DFT results

[r2SCAN+rVV10 shifted to the HSE06 gap] Rb2KAg3As2 (R-3m): theoretical offset of the absorption onset above the band gap = 0.03 eV, photon energy at which the direct absorption coefficient reaches 10 μm⁻¹ = 2.40 eV, direct absorption coefficient at 589 nm = 4.7 per μm, ideal PCE at 0.5 μm absorber thickness (direct transitions only) = 23.6 %
[r2SCAN shifted to the HSE06 gap] Li2PdH4 (I4/mmm): theoretical offset of the absorption onset above the band gap = 0.99 eV, photon energy at which the direct absorption coefficient reaches 10 μm⁻¹ = 3.85 eV, direct absorption coefficient at 589 nm = 0.00 per μm, ideal PCE at 0.5 μm absorber thickness (direct transitions only) = 1.2 %
[r2SCAN+U shifted to the HSE06 gap] ScHfWO6 (P42nm): theoretical offset of the absorption onset above the band gap = 0.23 eV, photon energy at which the direct absorption coefficient reaches 10 μm⁻¹ = 4.09 eV, direct absorption coefficient at 589 nm = 0.92 per μm, ideal PCE at 0.5 μm absorber thickness (direct transitions only) = 13.1 %
[r2SCAN shifted to the HSE06 gap] Gd4Al4O11 (Pm): theoretical offset of the absorption onset above the band gap = 0.13 eV, photon energy at which the direct absorption coefficient reaches 10 μm⁻¹ = 2.99 eV, direct absorption coefficient at 589 nm = 0.00 per μm, ideal PCE at 0.5 μm absorber thickness (direct transitions only) = 11.1 %
[r2SCAN+rVV10 shifted to the HSE06 gap] Na2HgZrSe4 (P2/m): theoretical offset of the absorption onset above the band gap = 0.23 eV, photon energy at which the direct absorption coefficient reaches 10 μm⁻¹ = 1.93 eV, direct absorption coefficient at 589 nm = 22 per μm, ideal PCE at 0.5 μm absorber thickness (direct transitions only) = 17.5 %
[r2SCAN shifted to the HSE06 gap with spin–orbit coupling] C6H18I6N2Pb (P21/c): theoretical offset of the absorption onset above the band gap = 0.01 eV, photon energy at which the direct absorption coefficient reaches 10 μm⁻¹ = 2.80 eV, direct absorption coefficient at 589 nm = 1.6 per μm, ideal PCE at 0.5 μm absorber thickness (direct transitions only) = 20.5 %
[r2SCAN shifted to the HSE06 gap] CuZrS3 (P21/m): theoretical offset of the absorption onset above the band gap = 0.27 eV, photon energy at which the direct absorption coefficient reaches 10 μm⁻¹ = 1.29 eV, direct absorption coefficient at 589 nm = 16 per μm, ideal PCE at 0.5 μm absorber thickness (direct transitions only) = 22.1 %
[r2SCAN shifted to the HSE06 gap with spin–orbit coupling] PbBi6S10 (R-3m): theoretical offset of the absorption onset above the band gap = 0.16 eV, photon energy at which the direct absorption coefficient reaches 10 μm⁻¹ = 1.66 eV, direct absorption coefficient at 589 nm = 27 per μm, ideal PCE at 0.5 μm absorber thickness (direct transitions only) = 18.1 %
[r2SCAN shifted to the HSE06 gap with spin–orbit coupling] Na3Bi2ScTe6 (C2/m): theoretical offset of the absorption onset above the band gap = 0.35 eV, photon energy at which the direct absorption coefficient reaches 10 μm⁻¹ = 1.73 eV, direct absorption coefficient at 589 nm = 35 per μm, ideal PCE at 0.5 μm absorber thickness (direct transitions only) = 21.3 %
[r2SCAN shifted to the HSE06 gap] Li4Sc3PuS8 (R-3m): theoretical offset of the absorption onset above the band gap = 0.17 eV, direct absorption coefficient at 589 nm = 6.0 per μm, ideal PCE at 0.5 μm absorber thickness (direct transitions only) = 25.0 %
[r2SCAN shifted to the HSE06 gap] RhAsP (P21/c): theoretical offset of the absorption onset above the band gap = 0.13 eV, photon energy at which the direct absorption coefficient reaches 10 μm⁻¹ = 1.52 eV, direct absorption coefficient at 589 nm = 30 per μm, ideal PCE at 0.5 μm absorber thickness (direct transitions only) = 25.9 %
[r2SCAN+rVV10 shifted to the HSE06 gap] Rb2AgAlSb2 (Ibam): theoretical offset of the absorption onset above the band gap = 0.83 eV, photon energy at which the direct absorption coefficient reaches 10 μm⁻¹ = 1.99 eV, direct absorption coefficient at 589 nm = 10 per μm, ideal PCE at 0.5 μm absorber thickness (direct transitions only) = 13.2 %
[r2SCAN shifted to the HSE06 gap] Ca2RuO4 (dicalcium ruthenate) (Pbca): theoretical offset of the absorption onset above the band gap = 0.06 eV, photon energy at which the direct absorption coefficient reaches 10 μm⁻¹ = 2.15 eV, direct absorption coefficient at 589 nm = 3.9 per μm, ideal PCE at 0.5 μm absorber thickness (direct transitions only) = 18.5 %
[r2SCAN shifted to the HSE06 gap] Ca3P2S8 (P-3m1): theoretical offset of the absorption onset above the band gap = 1.05 eV, photon energy at which the direct absorption coefficient reaches 10 μm⁻¹ = 4.15 eV, direct absorption coefficient at 589 nm = 0.00 per μm, ideal PCE at 0.5 μm absorber thickness (direct transitions only) = 1.6 %
[r2SCAN shifted to the HSE06 gap] YZnAsS (R-3m): theoretical offset of the absorption onset above the band gap = 0.94 eV, photon energy at which the direct absorption coefficient reaches 10 μm⁻¹ = 2.46 eV, direct absorption coefficient at 589 nm = 5.3 per μm, ideal PCE at 0.5 μm absorber thickness (direct transitions only) = 12.2 %
[r2SCAN shifted to the HSE06 gap] Ca2BiTaO6 (P21/m): theoretical offset of the absorption onset above the band gap = 0.16 eV, photon energy at which the direct absorption coefficient reaches 10 μm⁻¹ = 3.75 eV, direct absorption coefficient at 589 nm = 0.00 per μm, ideal PCE at 0.5 μm absorber thickness (direct transitions only) = 5.7 %
[r2SCAN+U shifted to the HSE06 gap] Mg(VO)4(PO4)4 (P1): theoretical offset of the absorption onset above the band gap = 0.17 eV, photon energy at which the direct absorption coefficient reaches 10 μm⁻¹ = 3.93 eV, direct absorption coefficient at 589 nm = 0.00 per μm, ideal PCE at 0.5 μm absorber thickness (direct transitions only) = 9.8 %
[r2SCAN+U shifted to the HSE06 gap] InWO4 (Cmmm): theoretical offset of the absorption onset above the band gap = 0.35 eV, photon energy at which the direct absorption coefficient reaches 10 μm⁻¹ = 4.21 eV, direct absorption coefficient at 589 nm = 0.00 per μm, ideal PCE at 0.5 μm absorber thickness (direct transitions only) = 12.8 %
[r2SCAN+rVV10 shifted to the HSE06 gap] C17H15BrO3 (P-1): theoretical offset of the absorption onset above the band gap = 0.02 eV, photon energy at which the direct absorption coefficient reaches 10 μm⁻¹ = 2.57 eV, direct absorption coefficient at 589 nm = 0.00 per μm, ideal PCE at 0.5 μm absorber thickness (direct transitions only) = 9.0 %
[r2SCAN+U+rVV10 shifted to the HSE06 gap] KMnSn2Cl8 (P-1): theoretical offset of the absorption onset above the band gap = 0.15 eV, direct absorption coefficient at 589 nm = 8.0 per μm, ideal PCE at 0.5 μm absorber thickness (direct transitions only) = 26.2 %
[r2SCAN+rVV10 shifted to the HSE06 gap] Cs3Hg2Cl7 (I4/mmm): theoretical offset of the absorption onset above the band gap = 1.35 eV, photon energy at which the direct absorption coefficient reaches 10 μm⁻¹ = 4.43 eV, direct absorption coefficient at 589 nm = 0.00 per μm, ideal PCE at 0.5 μm absorber thickness (direct transitions only) = 2.7 %
[r2SCAN+rVV10 shifted to the HSE06 gap] BaCaZnTe3 (Cmcm): theoretical offset of the absorption onset above the band gap = 0.40 eV, photon energy at which the direct absorption coefficient reaches 10 μm⁻¹ = 3.39 eV, direct absorption coefficient at 589 nm = 0.00 per μm, ideal PCE at 0.5 μm absorber thickness (direct transitions only) = 11.3 %
[r2SCAN shifted to the HSE06 gap] NaCuO2 (sodium cuprate(III)) (C2/m): theoretical offset of the absorption onset above the band gap = 0.43 eV, photon energy at which the direct absorption coefficient reaches 10 μm⁻¹ = 3.88 eV, direct absorption coefficient at 589 nm = 0.00 per μm, ideal PCE at 0.5 μm absorber thickness (direct transitions only) = 4.2 %
[r2SCAN shifted to the HSE06 gap with spin–orbit coupling] BaZrTe3 (Pnma): theoretical offset of the absorption onset above the band gap = 0.05 eV, photon energy at which the direct absorption coefficient reaches 10 μm⁻¹ = 1.49 eV, direct absorption coefficient at 589 nm = 30 per μm, ideal PCE at 0.5 μm absorber thickness (direct transitions only) = 2.2 %